compound & symmetry & theory & result & observed \\
\hline
Rb3Cu2MnBr8 & P-3m1 & HSE06 & max. abs. magnetic moment per Mn atom (within atomic spheres) 4.44 μB; max. abs. magnetic moment per Cu atom (within atomic spheres) 0.20 μB & - \\
Rb3CeF8 & I4/mmm, no. 139 & HSE06 & max. abs. magnetic moment per F atom (within atomic spheres) 0.14 μB & - \\
ilmenite NiTiO$_3$ & - & HSE06 & max. abs. magnetic moment per Ni atom (within atomic spheres) 1.71 μB & ordered moment 2.25 μB (ilmenite, for Ni) \\
Fe7Si4O16 & P21/c & HSE06 & max. abs. magnetic moment per Fe atom (within atomic spheres) 4.03 μB; max. abs. magnetic moment per O atom (within atomic spheres) 0.11 μB & - \\
K$_2$TaF$_6$ & P4$_2$/mnm, No. 136 & HSE06 & max. abs. magnetic moment per Ta atom (within atomic spheres) 0.42 μB & - \\
Li$_2$Co$_3$O$_6$ & Cc, No. 9 & HSE06 & max. abs. magnetic moment per Co atom (within atomic spheres) 1.02 μB & - \\
CuC$_{10}$N$_2$H$_8$Br$_4$ & P$\bar{1}$, No. 2 & HSE06 & max. abs. magnetic moment per Cu atom (within atomic spheres) 0.61 μB & - \\
pakhomovskyite (Co$_3$(PO$_4$)$_2$·8H$_2$O) & - & HSE06 & max. abs. magnetic moment per Co atom (within atomic spheres) 2.65 μB & - \\
PbMn$_2$Br$_6$ & C2/m, No. 12 & HSE06 & max. abs. magnetic moment per Mn atom (within atomic spheres) 4.57 μB & - \\
CsRb$_2$MnBr$_5$ & I4/mcm, No. 140 & HSE06 & max. abs. magnetic moment per Mn atom (within atomic spheres) 4.40 μB & - \\
CaFe2(PO4)2(OH) & Pbam & HSE06 & max. abs. magnetic moment per Fe atom (within atomic spheres) 4.03 μB & - \\
CsCoF$_3$ & C2/m, No. 12 & HSE06 & max. abs. magnetic moment per Co atom (within atomic spheres) 2.65 μB & - \\